First-principles data

Q: What does PBEsol give for Sr2In2O2Te3 (space group C2/m)?
A: The CBM effective mass is 1.05 m0.

Q: What does LDA give for the calcium silver sulfide CaAg2S2 (space group P-3m1) (at 20 GPa)?
A: The CBM effective mass is 0.18 m0.

Q: What does TM give for the magnesium vanadium oxide MgVO3 (space group Cmcm) (remark: doubtful)?
A: The CBM effective mass is 2.23 m0.

Q: What does r²SCAN+rVV10 give for LaAu3(CN)6·3H2O (space group P63/mcm)?
A: The CBM effective mass is 0.29 m0.

Task: estimate the r²SCAN+rVV10 result for the potassium protactinium selenide K3PaSe8 (space group I-42m).
Answer: CBM effective mass 9.50 m0

Task: estimate the r²SCAN+rVV10 result for the potassium cerium plutonium selenide K3CePu2Se6 (space group C2/m).
Answer: CBM effective mass 17.00 m0

Task: estimate the r2SCAN result for the tin zinc fluoride SnZn2F6 (space group P-62m).
Answer: CBM effective mass 0.49 m0

Q: What does r2SCAN give for BeCN2 (space group I-4m2)?
A: The CBM effective mass is 0.75 m0.

Q: What does r²SCAN+U give for the yttrium magnesium cobalt oxide Y2MgCoO6 (space group P21/c)?
A: The CBM effective mass is 5.00 m0.

Q: What does PBEsol give for PbCd3S2Se2 (space group R3m)?
A: The CBM effective mass is 0.21 m0.

Task: estimate the HSE06+D3 result for NOIF4 (space group I4cm) (at 1 GPa).
Answer: CBM effective mass 2.74 m0

Task: estimate the LDA (VWN) result for B8 magnesium telluride (+1.5% (0001) biaxial strain).
Answer: CBM effective mass 0.28 m0